C [Fd-3m]
functional: PET-OMat-S (machine-learned potential)
conventional cell volume: 45.64 Å³
number of atoms in the cell: 8
volume per atom: 5.705 Å³

Hf2As [I4/mmm]
functional: rMS-RPBEl
cell volume: 115.9 Å³
number of formula units Z: 2

Ce1 Ru4 Sn6 [I-42m, no. 121]
functional: SevenNet-0 (machine-learned potential)
volume of the unit cell: 474.9 Å³
number of formula units Z: 2
volume per atom: 21.59 Å³

Br3 I2 Tl5 [C2/m, no. 12]
functional: DFT-LDA
unit cell volume: 719.1 Å³
number of formula units Z: 2

Co1 Mo3 [Pm-3n, no. 223]
functional: SevenNet-0 (machine-learned potential)
unit cell volume: 118.5 Å³
number of atoms in the cell: 8

I6 Pt1 Tl2 [P2_1/c, no. 14]
functional: r²SCAN+rVV10
unit cell volume: 647.8 Å³
number of atoms in the cell: 18
volume per atom: 35.99 Å³

Ca3 S4 Sr1 [P4/mmm, no. 123]
functional: r2SCAN meta-GGA
unit cell volume: 195.2 Å³
number of formula units Z: 1

Al1 Mn2 Nb1 [Fm-3m, no. 225]
functional: LAK
remark: doubtful
unit cell volume: 256.2 Å³
number of formula units Z: 4

NaGaGeSeS3 [P1]
functional: PET-OMat-S+D3(BJ) (machine-learned potential)
unit cell volume (7 atoms): 170.9 Å³

C1 N2 Ti2 V1 [Imm2, no. 44]
functional: r2SCAN meta-GGA
unit cell volume (Z = 2): 112.4 Å³

Sc2 Sn1 [Pnma, no. 62]
functional: r2SCAN meta-GGA
conventional cell volume (12 atoms): 276.1 Å³

Cr1 Mn1 O4 Zn1 [C2/c, no. 15]
functional: r2SCAN meta-GGA
unit-cell volume: 292.3 Å³
number of formula units Z: 4

Li1 Pt2 Tb1 [Fm-3m, no. 225]
functional: DFT (PBEsol)
conventional cell volume (16 atoms): 280.0 Å³

Cu1 Ga1 Ni1 Sc1 [F-43m, no. 216]
functional: revTPSS
unit cell volume (Z = 4): 219.4 Å³

As3 Mg2 Sb1 Zn4 [Cm, no. 8]
functional: DFT (PBEsol)
unit cell volume (20 atoms): 396.0 Å³

skutterudite CeOs4P12
functional: r²SCAN+D3
volume of the conventional unit cell: 522.6 Å³
number of atoms in the cell: 34
volume per atom: 15.37 Å³